{"formula": "rhombohedral cadmium cyanamide (CdCN2)", "sg": "R-3m, rhombohedral", "case": "+1% biaxial strain parallel to (0001)", "xc": "r²SCAN+D3(BJ)-ATM", "remark": "without LO-TO splitting", "ω_max(Γ) [1/cm]": 2039}
{"formula": "monoclinic Li-Ca-Ga compound Li3CaGa2", "sg": "C2/m, monoclinic", "xc": "PBEsol", "elastic shear modulus [GPa]": 20, "Young's modulus (Y) [GPa]": 50}
{"formula": "NaRuO(AsO4)", "sg": "C2/c", "xc": "r2SCAN", "theoretical E_g [eV]": 0.65}
{"formula": "tetragonal Sr2ScO3F", "sg": "P4/nmm, tetragonal", "case": "electrons in the conduction band", "xc": "HSE06 + SOC", "maximum S²σ/τ at 300 K [×10¹⁰ W/(m K² s)]": 2.8, "maximum S²σ/τ at 600 K [×10¹⁰ W/(m K² s)]": 7.6, "maximum S²σ/τ at 900 K [×10¹⁰ W/(m K² s)]": 12}
{"formula": "TlAg2SnCl8", "sg": "P-1", "xc": "r²SCAN+rVV10", "E_f [eV atom⁻¹]": -0.94}
{"formula": "CaAlSiO4(OH)", "sg": "P212121", "xc": "r2SCAN", "energy separation between the two highest valence bands [eV]": 0.03}
{"formula": "monoclinic bismuth magnesium oxide Bi2MgO4", "sg": "C2/m, monoclinic", "xc": "r2SCAN", "magnitude of e²qQ/h at the Mg site [MHz]": 10.2, "highest Mg NQR frequency [MHz]": 2.81}
{"formula": "Zr4Ni7Ge6", "sg": "Im-3m", "xc": "r2SCAN", "Zr 4d orbital occupancy per atom": 3.2, "zirconium 4d band centre (filled states only, Fermi level at zero) [eV]": -2.84, "Ni 3d orbital occupancy per atom": 8.8, "nickel 3d band centre (filled states only, Fermi level at zero) [eV]": -2.38, "Ge 4s orbital occupancy per atom": 1.4, "germanium 4s band centre (filled states only, Fermi level at zero) [eV]": -9.48}
{"formula": "ZrB12(100) [Fm-3m]/ZrO2(001) [P42/nmc] interface", "xc": "r²SCAN+rVV10", "remark": "this method failed a lab check: work of separation", "work of separation [J m⁻²]": 2.29}
{"formula": "Ti5CuSb3", "sg": "P63/mcm", "xc": "r2SCAN", "Drude plasma frequency [eV]": 2.54, "square root of the mean-square Fermi velocity [×10⁵ m/s]": 2.92, "product of electrical resistivity ρ and carrier mean free path λ [×10⁻¹⁶ Ω m²]": 23.3, "minimum plasma energy ħω_p [eV]": 2.14, "highest plasma frequency ω_p in any direction [eV]": 3.19, "resistivity scaling figure of merit ρλ for the best axis [×10⁻¹⁶ Ω m²]": 14.7}
{"formula": "tetragonal Cu2MgGeSe4", "sg": "I-42m, tetragonal", "case": "free holes", "xc": "HSE06 + SOC", "thermopower at 600 K for a doping level of 1e+18 cm⁻³ [uV/K]": 626, "thermopower at 600 K for a doping level of 1e+19 cm⁻³ [uV/K]": 429, "thermopower at 600 K for a doping level of 1e+20 cm⁻³ [uV/K]": 243, "thermopower at 600 K for a doping level of 1e+21 cm⁻³ [uV/K]": 109}
{"formula": "Li2HgS2", "sg": "I4/mmm", "xc": "PBEsol", "directionally averaged hole effective mass (harmonic mean) [m₀]": 0.708}
{"formula": "cinnabar-type mercury selenide", "case": "In dopant on a Hg site (In_Hg), under the most favorable growth conditions for the defect", "xc": "r²SCAN+rVV10 with HSE06 band edges", "remark": "further charges may be stable", "E_form (E_F at midgap) [eV]": 0.06}
{"formula": "trigonal barium magnesium copper antimonide Ba3Mg2Cu2Sb4", "sg": "P-3m1, trigonal", "xc": "r²SCAN+rVV10", "mean force-constant self-term for Ba [N/m]": 61, "mean force-constant self-term for Mg [N/m]": 73, "mean force-constant self-term for Cu [N/m]": 48, "mean force-constant self-term for Sb [N/m]": 96}
{"formula": "cubic Ti-Ru-Rh-Al compound TiRuRhAl", "sg": "F-43m, cubic", "case": "for T = 600 K", "xc": "r2SCAN", "wavenumber below which modes carry 50% of the heat in a polycrystal with 100 nm grains [1/cm]": 146, "wavenumber below which modes carry 90% of the heat in a polycrystal with 100 nm grains [1/cm]": 264}
{"formula": "rhombohedral hafnium tin nitride Hf3Sn2N2", "sg": "R-3m, rhombohedral", "case": "(0001) slab", "xc": "r2SCAN", "specific surface energy [J m⁻²]": 0.42}
{"formula": "orthorhombic terbium iron boride Tb3FeB7", "sg": "Cmcm, orthorhombic", "xc": "r2SCAN", "average volume per atom [Å³ per atom]": 11.4}
{"formula": "orthorhombic Ni-Zn-Ga compound NiZnGa2", "sg": "Cmcm, orthorhombic", "xc": "r2SCAN", "imaginary dielectric function ε_2 (interband only) at 3 eV": 27, "imaginary dielectric function ε_2 (interband only) at 5 eV": 8.0}
{"formula": "rhombohedral Pt-Cu compound Pt3Cu4", "sg": "R-3, rhombohedral", "xc": "r2SCAN", "R(450 nm) [%]": 56, "R(550 nm) [%]": 64, "R(633 nm) [%]": 68, "R(650 nm) [%]": 68}
{"formula": "orthorhombic lead titanium oxide Pb3TiO6", "sg": "Cmc21, orthorhombic", "xc": "r²SCAN+rVV10", "remark": "has imaginary modes; without LO-TO splitting", "ω_max(Γ) [1/cm]": 796}
{"formula": "KMgF3(100) [Pm-3m]/Cu2ZnSnS4(001) [I-4] interface, lattice match 2", "xc": "r²SCAN+rVV10", "work of separation [J m⁻²]": 0.563, "shortest nearest-neighbor distance across the interface [Å]": 2.02, "interface dipole potential [eV]": -0.128}
{"formula": "BaSnO3(100) [Pm-3m]/LaP(100) [Fm-3m]", "xc": "r²SCAN+rVV10 with HSE06 band edges", "barrier height for holes going from the film to the substrate [eV]": -3.00, "barrier height for electrons going from the substrate to the film [eV]": -0.49}
{"formula": "orthorhombic C2H7IN6", "sg": "Pna21, orthorhombic", "xc": "r²SCAN+rVV10", "V_zz(I) [×10²¹ V/m²]": 8.71, "iodine electric field gradient (EFG) asymmetry parameter": 0.32, "magnitude of e²qQ/h at the I site [MHz]": 145, "highest I NQR frequency [MHz]": 42.6}
{"formula": "tetragonal AcScO2S", "sg": "P4mm, tetragonal", "xc": "r2SCAN", "Sc–O nearest-neighbor distance [Å]": 2.11, "Sc–S nearest-neighbor distance [Å]": 2.50, "Ac–O nearest-neighbor distance [Å]": 2.51}